Calculated properties

YBO2Se (Cmc21) by r2SCAN meta-GGA (remark: signs depend on the cell's orientation) -> electronic EO coefficient r51^el -0.22 pm/V, electronic EO coefficient r13^el -0.18 pm/V, electronic EO coefficient r42^el -0.26 pm/V, electronic EO coefficient r33^el 0.24 pm/V, electronic EO coefficient r23^el -0.31 pm/V
Y2WN4 (Pnma) by r2SCAN meta-GGA -> calculated density 6.43 g/cm3, energy relative to the most stable decomposition products -71 meV per atom, cohesive energy of the solid 6.56 eV/atom
Zr3Fe2Ir (P4/mmm) by r2SCAN meta-GGA -> ρλ along the worst axis 17.4 ×10⁻¹⁶ Ω m², current spin polarization 49 %
ordered ZrFeIrGa0.5Al0.5 (P-4m2) by r2SCAN meta-GGA -> calculated band gap Eg 0.00 eV
C16H15BrN2OS2 (P-1) by r²SCAN+rVV10 -> me* along a 1.3 m_0
NaZn(SO4)F (C2/c) by r2SCAN meta-GGA -> elastic tensor component C46 4.1 GPa
Sb2Te5 (P-3m1) by rev-vdW-DF2 -> heat of formation 0.05 eV/atom
FePO4 (P6422) by r²SCAN+U -> distance between the nearest phosphorus and oxygen atoms 1.53 Å, distance between the nearest iron and oxygen atoms 1.86 Å
CuAu5Zn4 (P4/mmm) by r2SCAN meta-GGA -> N_3d(EF) of Cu in states/(eV·Cu atom) 0.10, N_5d(EF) of Au in states/(eV·Au atom) 0.062, N_3d(EF) of Zn in states/(eV·Zn atom) 0.005
Tm5In3 (P63/mcm) by r2SCAN meta-GGA -> average Bader volume of Tm 21.2 Å^3, average Bader volume of In 38.3 Å^3
V2Se (C2/m), (100) face, terminated by Se over V by r2SCAN meta-GGA -> site-projected magnetic moment of the outermost V atoms 1.58 μ_B
Ba5Ag2Zn5 (C2/m) by r2SCAN meta-GGA -> zz component of the Ag electric-field-gradient tensor in its principal axis system 9.15 ×10²¹ V/m², η of the EFG at Ag 0.48
Ho2NiSn6 (Cmmm) by r2SCAN meta-GGA -> ħω_p 4.51 eV, Fermi-surface rms average of vF 7.84 ×10⁵ m/s, ρ·λ 20.0 ×10⁻¹⁶ Ω m², minimum plasma energy ħω_p 2.57 eV, highest plasma frequency ωp in any direction 5.49 eV, product of bulk resistivity and mean free path (ρ0λ) along the optimal axis 13.6 ×10⁻¹⁶ Ω m²
PbCe2Br8 (C2/m) by r²SCAN+rVV10 shifted to the HSE06 gap -> photon energy hν at the 1 per micron onset of direct absorption 4.55 eV, calculated absorption onset energy minus bandgap 0.92 eV, photon energy hν at the 10 per micron onset of direct absorption 5.74 eV, direct-transition absorption coefficient α(589 nm) 0.00 per μm, ideal solar cell efficiency η (thickness L = 0.5 μm, direct absorption) 0.1 %
CsTlF3 (Fm-3m) by r²SCAN shifted to the HSE06 gap -> photon energy hν at the 10 per micron onset of direct absorption 3.90 eV, direct-transition absorption coefficient α(589 nm) 0.00 per μm, ideal solar cell efficiency η (thickness L = 0.5 μm, direct absorption) 0.1 %
La8AgGa2 (C2/m) by r2SCAN meta-GGA -> spectral reflectance R(λ) at 450 nm 64 %, spectral reflectance R(λ) at 550 nm 65 %, spectral reflectance R(λ) at 633 nm 65 %, spectral reflectance R(λ) at 650 nm 65 %